First-principles data

compound	space group	functional	remark	undoped σ/τ along the least conducting axis at room temperature [×10¹⁸ per Ω m s]	undoped σ/τ along the least conducting axis at 600 K [×10¹⁸ per Ω m s]	undoped σ/τ along the least conducting axis at 900 K [×10¹⁸ per Ω m s]
monoclinic ordered RuAs1.5P0.5	Pm, #6	r²SCAN+SOC	The undoped crystal's own electrons and holes change the coefficient by 10 μV/K or more up to 10¹⁸ per cm³ at 600 K and up to 10²⁰ at 900 K, and the second set's often at heavier doping and lower temperature too. Those values hang on the gap, and on giving electrons and holes the same relaxation time. r2SCAN usually makes a gap too narrow. HSE06 gives these bands a gap of 0.84 eV	0.00016	0.052	0.54